Task: estimate the MACE-MPA-0 (machine-learned potential) result for tin nitride (I$\bar{4}$3d).
Answer: cell volume 433.8 Å³ and number of atoms in the cell 28

Task: estimate the PBE result for lithium hexafluoroantimonate (P312).
Answer: cell volume 106.9 Å³, number of formula units Z 1 and volume per atom 13.36 Å³

Q: What does revPBE+D3 give for CoLi$_3$MnNiO$_6$ (C2)?
A: The cell volume is 198.0 Å³ and the number of atoms in the cell is 24.

Task: estimate the PBEsol result for CuInO (P2$_1$/m).
Answer: cell volume 200.0 Å³ and number of atoms in the cell 12

Q: What does r2SCAN+rVV10 give for Sc$_4$SnTe$_4$ (C2/m)?
A: The cell volume (Z = 2) is 500.6 Å³ and the volume per atom is 27.81 Å³.

Q: What does HSE06 give for TaNb3Au8 (Immm)?
A: The cell volume is 410.0 Å³ and the number of atoms in the cell is 24.

Q: What does LDA give for Cd2Hg2SeTe3 (P3m1)?
A: The cell volume (8 atoms) is 254.0 Å³ and the volume per atom is 31.74 Å³.

Q: What does r²SCAN give for Pb2O3 (P21/c)?
A: The cell volume is 312.6 Å³ and the number of formula units Z is 4.

Q: What does PBE give for Ca$_3$CrN$_3$ (Cmcm)?
A: The cell volume (28 atoms) is 437.4 Å³.

Task: estimate the rigid-ion Morse (force field) result for Ca$_2$O$_3$Zn (Immm).
Answer: cell volume (12 atoms) 146.2 Å³

Q: What does PBEsol give for Al$_3$As$_2$Bi (I$\bar{4}$m2)?
A: The cell volume (Z = 2) is 306.9 Å³ and the volume per atom is 25.58 Å³.

Task: estimate the r²SCAN result for NZr$_2$ (P$\bar{3}$1m).
Answer: cell volume (9 atoms) 144.1 Å³ and volume per atom 16.01 Å³

Task: estimate the PET-MAD-S 1.6 (machine-learned potential) result for SnPF (P-6m2).
Answer: cell volume 49.75 Å³ and number of formula units Z 1

Q: What does PET-MAD-S 1.6 (machine-learned potential) give for H$_4$Mg$_4$PRa$_4$Sb$_3$ (P3m1)?
A: The cell volume (Z = 1) is 429.9 Å³.

Task: estimate the r²SCAN result for AsCdCu (I4$_1$md).
Answer: cell volume 228.1 Å³ and number of atoms in the cell 12

Task: estimate the PBEsol result for Ag$_4$Li$_3$Zn (Im$\bar{3}$m).
Answer: cell volume 238.6 Å³ and number of formula units Z 2

Task: estimate the rVV10 result for PSiW$_2$ (P4mm).
Answer: cell volume (Z = 1) 57.75 Å³ and volume per atom 14.44 Å³

Task: estimate the MACE-MPA-0 (machine-learned potential) result for TiFe2Ga (P4/mmm).
Answer: cell volume 50.08 Å³ and number of formula units Z 1

Q: What does PBE give for Sm2RhAg (Fm-3m)?
A: The cell volume (16 atoms) is 372.8 Å³ and the volume per atom is 23.30 Å³.

Task: estimate the PBEsol result for InNa$_3$O$_2$ (Pmmm).
Answer: cell volume (Z = 1) 103.1 Å³

Q: What does r2SCAN+rVV10 give for AgNa$_2$Sb (Cmcm)?
A: The cell volume is 410.9 Å³ and the number of formula units Z is 4.

Q: What does r²SCAN give for C$_6$Hg$_2$Ta$_7$ (P$\bar{3}$m1)?
A: The cell volume is 194.6 Å³ and the number of formula units Z is 1.

Q: What does r2SCAN+rVV10 give for Al$_5$Sb$_3$Te$_3$ (Cm)?
A: The cell volume is 665.5 Å³ and the number of atoms in the cell is 22.

Q: What does r2SCAN+rVV10 give for GaNbMoO7 (Cm)?
A: The cell volume is 773.4 Å³, the number of atoms in the cell is 60 and the volume per atom is 12.89 Å³.